Computed values

r2SCAN+rVV10 gives Cmcm ZrSi2(010) on P4/nmm AgLaOS(001) (remark: this method failed a lab check: work of separation) a work of separation (WoS) of 2.37 J m⁻².
r2SCAN+rVV10 predicts that Pnma BaCu2Se2(101) on P-3m1 Ge2Sb2Te5(0001) has a work of separation (WoS) of 0.398 J m⁻² and a minimum atom–atom distance between film and substrate of 2.66 Å.